Calculated properties

Calculations on Mg5Ga2 on a BeTe (110) substrate with r²SCAN with HSE06 band edges (remark: this method failed its lab check) yield an electron Schottky barrier of 1.40 eV.
With r²SCAN+rVV10 with HSE06 band edges, we obtain for the TaN (10-11) (P-6m2)/hexagonal Si3N4 (10-10) interface (remark: this method failed a lab check: a barrier's change between two metals on one substrate) an electron Schottky barrier of 1.97 eV and a hole Schottky barrier of 3.83 eV.
Calculations on the a-Sc0.8Hf0.2O1.6/4H-SiC heterojunction with r²SCAN with hybrid band edges (remark: a learned potential made the glass; this method failed a lab check: barrier for electrons) yield a CBO (Sc0.8Hf0.2O1.6 minus 4H-SiC) of 0.547 eV.
Calculations on Mo5Si3 on a Si (111) substrate, with Ga segregation with r²SCAN with HSE06 band edges (remark: this method failed its lab check) yield an electron Schottky barrier of 0.61 eV and a hole Schottky barrier of 0.51 eV.
Calculations on P63/mmc Ta4AlC3(0001) on P-4m2 HgCdTe2(001) [zincblende (100)] with r²SCAN+rVV10 with HSE06 band edges (remark: this method failed a lab check: a barrier's change between two metals on one substrate) yield an electron Schottky barrier of -0.40 eV and a hole Schottky barrier of 0.83 eV.
With r²SCAN+rVV10 with HSE06 band edges, we obtain for R-3m Bi(01-12) on F-43m BAs(110) (remark: this method failed a lab check: a barrier's change between two metals on one substrate) an electron Schottky barrier of 1.59 eV and a hole Schottky barrier of 0.17 eV.
With r²SCAN with hybrid band edges, we obtain for the a-Al0.8Ta0.2O1.24N0.31/4H-SiC heterojunction (remark: a learned potential made the glass; this method failed a lab check: barrier for electrons) a CBO (Al0.8Ta0.2O1.24N0.31 minus 4H-SiC) of 0.691 eV.
Calculations on Mg on a GaP (100) substrate with r²SCAN with HSE06 band edges (remark: this method failed a lab check: a barrier's change between two contacts on one III–V crystal; this method failed a lab check: a barrier's change between two nitrides or other such compounds on Si or Ge) yield an electron Schottky barrier of 0.84 eV and a hole Schottky barrier of 1.39 eV. In experiments on Mg on GaP, the Schottky barrier for electrons is 1.09 eV (300 K, n-type, chemically etched surface).
With r²SCAN with HSE06 band edges, we obtain for CoSn2 on a c-BN (001) substrate (remark: this method failed its lab check) an electron Schottky barrier of 3.45 eV and a hole Schottky barrier of 2.33 eV.
Calculations on the hexagonal V2GaC (0001)/cubic GaAs (111)B interface with r²SCAN+rVV10 with HSE06 band edges (remark: this method failed a lab check: a barrier's change between two metals on one substrate) yield an electron Schottky barrier of 0.672 eV and a hole Schottky barrier of 0.634 eV.
Calculations on YS on an O-terminated diamond (110) substrate with r²SCAN with HSE06 band edges (remark: this method failed its lab check) yield an electron Schottky barrier of 3.60 eV and a hole Schottky barrier of 1.70 eV.
Calculations on the hexagonal Mg (10-10)/monoclinic La2Si2O7 (001) interface, fit 3 with r²SCAN+rVV10 with HSE06 band edges (remark: this method failed a lab check: a barrier's change between two metals on one substrate) yield an electron Schottky barrier of 1.43 eV and a hole Schottky barrier of 5.52 eV.